Computed values

compound  symmetry  method  result
CuYP  P-6m2, No. 187  DFT (r2SCAN)  states at the Fermi level per eV per atom of its element (Y 4d) 0.95; states at the Fermi level per eV per atom of its element (Cu 3d) 0.11; states at the Fermi level per eV per atom of its element (P 3p) 0.077
GaZnPt2  P4/mmm, No. 123  DFT (r2SCAN)  states at the Fermi level per eV per atom of its element (Pt 5d) 0.16; states at the Fermi level per eV per atom of its element (Zn 3d) 0.008; states at the Fermi level per eV per atom of its element (Ga 4s) 0.055; states at the Fermi level per eV per atom of its element (Ga 4p) 0.26
TaRu2Si  I4/mmm, No. 139  DFT (r2SCAN)  states at the Fermi level per eV per atom of its element (Ru 4d) 0.42; states at the Fermi level per eV per atom of its element (Ta 5d) 0.38; states at the Fermi level per eV per atom of its element (Si 3p) 0.14
Nb4VNi4P4  I4/m  DFT (r2SCAN)  states at the Fermi level per eV per atom of its element (Nb 4d) 0.60; states at the Fermi level per eV per atom of its element (V 3d) 0.76; states at the Fermi level per eV per atom of its element (Ni 3d) 0.50; states at the Fermi level per eV per atom of its element (P 3p) 0.096
CaCoSi2  Cmcm  DFT (r2SCAN)  states at the Fermi level per eV per atom of its element (Ca 3d) 0.24; states at the Fermi level per eV per atom of its element (Co 3d) 0.57; states at the Fermi level per eV per atom of its element (Si 3p) 0.22
Rh2CrTi3  P4/mmm, No. 123  DFT (r2SCAN)  states at the Fermi level per eV per atom of its element (Ti 3d) 0.62; states at the Fermi level per eV per atom of its element (Cr 3d) 0.66; states at the Fermi level per eV per atom of its element (Rh 4d) 0.46
YScW4  F-43m  DFT (r2SCAN)  states at the Fermi level per eV per atom of its element (Y 4d) 1.05; states at the Fermi level per eV per atom of its element (Sc 3d) 1.12; states at the Fermi level per eV per atom of its element (W 5d) 0.79
BaRuAsF  P4/nmm  DFT (r2SCAN)  states at the Fermi level per eV per atom of its element (Ba 5d) 0.073; states at the Fermi level per eV per atom of its element (Ru 4d) 0.44; states at the Fermi level per eV per atom of its element (As 4s) 0.002; states at the Fermi level per eV per atom of its element (As 4p) 0.12; states at the Fermi level per eV per atom of its element (F 2p) 0.003
SnAuNb2  I4/mmm, No. 139  DFT (r2SCAN)  states at the Fermi level per eV per atom of its element (Nb 4d) 0.46; states at the Fermi level per eV per atom of its element (Au 5d) 0.090; states at the Fermi level per eV per atom of its element (Sn 5s) 0.013; states at the Fermi level per eV per atom of its element (Sn 5p) 0.13
CrSiSe2F  P4/mmm, No. 123  DFT (r2SCAN)  states at the Fermi level per eV per atom of its element (Cr 3d) 0.90; states at the Fermi level per eV per atom of its element (Si 3p) 0.17; states at the Fermi level per eV per atom of its element (Se 4p) 0.45; states at the Fermi level per eV per atom of its element (F 2p) 0.032
La4C5Cl2  C2/m  DFT (r2SCAN)  states at the Fermi level per eV per atom of its element (La 5d) 0.56; states at the Fermi level per eV per atom of its element (La 4f) 0.12; states at the Fermi level per eV per atom of its element (C 2p) 0.22; states at the Fermi level per eV per atom of its element (Cl 3p) 0.024
AlAu8Ti2  Immm, No. 71  DFT (r2SCAN)  states at the Fermi level per eV per atom of its element (Ti 3d) 1.66; states at the Fermi level per eV per atom of its element (Au 5d) 0.095; states at the Fermi level per eV per atom of its element (Al 3p) 0.20